First-principles data

## Ti<sub>4</sub>Nb<sub>2</sub>Ni<sub>9</sub> [Cm]
DFT-PBEsol results
volume of the conventional unit cell (Z = 2): 378.4 Å³

## Ca2Fe5B4 [Fmmm]
DFT-PBE results
volume of the conventional unit cell (Z = 4): 523.6 Å³

## Fe<sub>4</sub>CoPd<sub>2</sub>Ni [P4/mmm]
EAM (force field) results
volume of the conventional unit cell (8 atoms): 99.87 Å³

## Sb<sub>3</sub>S<sub>2</sub> [I4/mmm]
DFT (LDA) results
volume of the conventional unit cell (10 atoms): 228.9 Å³
volume per atom: 22.89 Å³